Simulation summary

Calculations on EuTa6O16 (Amm2, no. 38) with r2SCAN yield an energy above hull of 14 meV/atom, a cohesive energy of 7.31 eV/atom, a states at Fermi level of 0.19 per eV per atom, an unenhanced Sommerfeld coefficient of 10.1 mJ/(mol K²), a density of 8.41 g/cm³ and a formation energy with spin-orbit coupling of -3.158 eV/atom. With r2SCAN, we obtain for Fe5Al2 (R-3m, no. 166) an energy above hull of 17 meV/atom, a cohesive energy of 4.55 eV/atom, a states at Fermi level of 0.73 per eV per atom, an unenhanced Sommerfeld coefficient of 12.11 mJ/(mol K²) and a density of 6.49 g/cm³. Calculations on TaAl10 (Fd-3m, no. 227) with r2SCAN yield an energy above hull of 63 meV/atom, a cohesive energy of 4.06 eV/atom, a states at Fermi level of 0.37 per eV per atom, an unenhanced Sommerfeld coefficient of 9.6 mJ/(mol K²), a density of 3.85 g/cm³ and a formation energy with spin-orbit coupling of -0.070 eV/atom. Calculations on Cr9Ru4 (R-3m) with r2SCAN yield an energy above hull of 223 meV/atom, a cohesive energy of 4.13 eV/atom, a states at Fermi level of 0.76 per eV per atom, an unenhanced Sommerfeld coefficient of 23.4 mJ/(mol K²) and a density of 8.91 g/cm³.